Computed values

formula & symmetry & system & method & remark & result & experiment \\
\hline
Sr2CrNbO6 & C2/m & - & r2SCAN+U and HSE06 & - & electronic permittivity 4.70; ionic permittivity 18.5; refractive index 2.17; birefringence 0.010; reflectance below the gap 0.136; electronic polarisability 16.2 Å³ per formula unit & - \\
SrGa2Si2 & P-3m1 & - & DFT (r2SCAN) & - & plasma frequency 2.67 eV; rms Fermi velocity 6.23 ×10⁵ m/s; resistivity times mean free path 45.8 ×10⁻¹⁶ Ω m²; lowest plasma frequency 2.18 eV; highest plasma frequency 2.88 eV; resistivity times mean free path along best axis 40.5 ×10⁻¹⁶ Ω m² & - \\
VMo2Cr & Cmme & - & DFT (r2SCAN) & - & net moment 0.0 μB/atom & - \\
Pb2FeTaO6 & I4/m & (100) surface, 8.4 Å film & rMS-RPBEl & not the ground state & surface electron affinity 4.6 eV & - \\
(4 0 -1) LiTi2S4 surface & C2/m & - & DFT (r2SCAN) & - & surface energy 0.4 J/m2 & - \\
LaNiGeSi2 & I4mm & - & DFT (r2SCAN) & metallic, and in good metals electrons carry most of the heat & bulk over shear modulus 1.67; longitudinal sound speed 5.60 km/s; transverse sound speed 3.23 km/s; mean sound speed 3.58 km/s; Debye temperature 410 K; minimum lattice thermal conductivity 0.99 W/(m K) & - \\
Ni2RhCu & P4/mmm & - & r2SCAN+SOC & - & orbital moments (spins along c, Ni) 0.049 μB; orbital moments (spins along a, Ni) 0.045 μB & - \\
InVO4 & Pnc2 & - & DFT (r2SCAN) & - & mean Bader charge (In) 2.04 e; mean Bader charge (V) 2.33 e; mean Bader charge (O) -1.09 e & - \\
Ho6NpO12 & R-3 & - & hybrid DFT (HSE06) & 4f levels left out & computed band gap 3.8 eV & - \\
Sr6Ca2Mn5Fe3O24 & P2 & - & r2SCAN+U & - & net moment 0.4 μB/atom & - \\
Sc4Rh2PdAg & R-3m & - & DFT (r2SCAN) & - & mean Bader basin volume (Sc) 10.8 Å³; mean Bader basin volume (Rh) 25.9 Å³; mean Bader basin volume (Pd) 23.6 Å³; mean Bader basin volume (Ag) 22.9 Å³ & - \\
TaW3Ir2 & Cmmm & on the lattice of TaW3Cu2 & MACE-MPA-0 (machine-learned potential) & - & shear modulus (Hill average) 107.0 GPa; Young's modulus (Hill average) 297.8 GPa; Poisson's ratio (Hill average) 0.392; longitudinal speed of sound in a polycrystal 5.420 km/s; transverse speed of sound in a polycrystal 2.288 km/s; elastic Debye temperature 311.5 K & - \\
ZrO2 & P42/nmc & interstitial Zr & hybrid DFT (HSE06) & further charges may be stable & zero phonon line (hole capture at charge +3) 3.71 eV; mean phonon energy (hole capture at charge +3) 62 meV & - \\
RbAgGaF6 & C2 & - & DFT (r2SCAN) & without LO-TO splitting & top optical phonon 541 cm-1 & - \\
(0 0 1) β-tin surface & - & - & r2SCAN+rVV10 & - & surface energy 0.7 J/m2 & Sn (I41/amd): mean surface energy 0.68 J/m² (polycrystal) \\
BaY4Te6 & Cmcm & - & r2SCAN+rVV10 & - & states at Fermi level with spin-orbit coupling 0.36 per eV per atom & - \\